Simulation summary

compound  symmetry  theory  result
La2MgGa7  P-4m2  r2SCAN  conventional cell volume (Z = 1) 207.9 Å³; volume per atom 20.79 Å³
TaCoTe2  P2_1/c  r²SCAN+D3(BJ)  conventional cell volume (16 atoms) 356.7 Å³
MgZn2S3  R3m  PET-OMat-S+D3(BJ) (machine-learned potential)  conventional cell volume (hexagonal axes, Z = 3) 367.0 Å³
NbFe3Te4  P-43m  r2SCAN  conventional cell volume (Z = 1) 216.2 Å³
Mg3In2O6  R3m  PET-MAD-S 1.6 (machine-learned potential)  conventional cell volume (hexagonal axes, Z = 3) 420.9 Å³
LaLi4Ag2  I4/mmm  PET-OMAD-S (machine-learned potential)  conventional cell volume 267.3 Å³; number of formula units Z 2
Hf2V3Mo2  C2/m  PET-MAD-S 1.6 (machine-learned potential)  conventional cell volume 227.9 Å³; number of atoms in the cell 14
YOCl  Pmmn  r²SCAN+D4  conventional cell volume (6 atoms) 131.6 Å³
ZrMo2N  P4/nmm  HSE06  conventional cell volume (8 atoms) 110.3 Å³
BaCa3S4  P4/mmm  LDA  conventional cell volume 194.6 Å³; number of formula units Z 1; volume per atom 24.32 Å³
Ba2EuBiO6  Fm-3m  r²SCAN+rVV10  conventional cell volume 648.0 Å³; number of formula units Z 4
CrAs  Pnma  r²SCAN+D3  conventional cell volume 131.1 Å³; number of formula units Z 4
W  Im-3m  LDA  conventional cell volume (2 atoms) 30.78 Å³
SrSnF4  P4/nmm  r²SCAN+rVV10  conventional cell volume (12 atoms) 210.6 Å³
cubic Na3SbS4  -  LDA  conventional cell volume (Z = 2) 343.2 Å³
Sc2V6O9  C2/m  HSE06  conventional cell volume (Z = 2) 358.0 Å³